Formula & Symmetry & Method & Result \\
\hline
Ge$_{2}$SeS & Pmc2$_{1}$ & rev-vdW-DF2 & unit cell volume 182.7 Å³; number of formula units Z 2 \\
CsCl-type CaPd & Pm-3m & LDA & unit cell volume 39.62 Å³; number of formula units Z 1 \\
Y$_{2}$TiN$_{2}$ & I4/mmm & r2SCAN & unit-cell volume (10 atoms) 156.9 Å³ \\
SnSO4 & P-1 & r²SCAN+rVV10 & cell volume (12 atoms) 168.2 Å³ \\
Sr$_{2}$ZrGeO$_{6}$ & I4/m & SCAN & cell volume V (Z = 2) 247.6 Å³ \\
Sc$_{2}$RhIn & Fm-3m & r2SCAN & unit cell volume (Z = 4) 309.6 Å³ \\
HfAuZn & P-6m2 & PBEsol & unit cell volume (Z = 1) 50.98 Å³ \\
Ta2Ru3C2N3 & P3m1 & PBEsol & conventional cell volume 106.0 Å³; number of atoms in the cell 10 \\
Al$_{2}$SbP & I-42d & HSE06 & volume of the unit cell 825.0 Å³; number of formula units Z 8 \\
LuNi2B2C & I4/mmm & PET-OMat-S (machine-learned potential) & unit cell volume 126.3 Å³; number of atoms in the cell 12 \\
AlSb2AsTe5 & P3m1 & rev-vdW-DF2 & volume of the conventional unit cell 265.9 Å³; number of atoms in the cell 9 \\
Cd$_{6}$S$_{3}$SeTe$_{2}$ & P3m1 & Stillinger-Weber (force field) & unit-cell volume 337.2 Å³; number of formula units Z 1 \\